Computed values

r²SCAN with HSE06 band edges gives Y6WO12 (R-3) (remark: only lower bounds) a p-type doping limit above the VBM of 1.28 eV and a depth of the n-type pinning level below EC of 0.69 eV.
r²SCAN+rVV10 with HSE06 band edges predicts that tetragonal As4 Ga2 Mg1 Sn1 (#121) has a p-type doping limit above the VBM of 0.54 eV and a depth of the n-type pinning level below EC of 0.16 eV.
r²SCAN with HSE06 band edges gives trigonal Bi1 Ga1 O6 Te1 (#149) a p-type doping limit above the VBM of 0.87 eV and a depth of the n-type pinning level below EC of 1.18 eV.
r²SCAN with HSE06 band edges predicts that tetragonal Al1 Cu1 Se4 Zn2 (#121) has a p-type doping limit above the VBM of 0.30 eV and a depth of the n-type pinning level below EC of 0.89 eV.
r²SCAN with HSE06 band edges predicts that tetragonal Ag2 Li1 P1 S4 (#121) (remark: only lower bounds) has a p-type doping limit above the VBM of -0.41 eV and a depth of the n-type pinning level below EC of 1.49 eV.